First-principles data

Q: What does r2SCAN give for cubic Ni$_5$PdS$_8$ (#216)?
A: The reflectance (450 nm) is 44 %, the reflectance (550 nm) is 54 %, the reflectance (633 nm) is 62 % and the reflectance (650 nm) is 62 %.

Task: estimate the r2SCAN result for orthorhombic Mg$_8$Ag$_2$Al (#44).
Answer: reflectance (450 nm) 83 %, reflectance (550 nm) 82 %, reflectance (633 nm) 82 % and reflectance (650 nm) 82 %

Q: What does r2SCAN give for Ti5VMn4 (P4/mmm)?
A: The reflectance (450 nm) is 44 %, the reflectance (550 nm) is 45 %, the reflectance (633 nm) is 47 % and the reflectance (650 nm) is 47 %.

Q: What does r2SCAN give for orthorhombic CaLaNi$_2$Ga$_4$ (#38)?
A: The reflectance (450 nm) is 50 %, the reflectance (550 nm) is 48 %, the reflectance (633 nm) is 51 % and the reflectance (650 nm) is 53 %.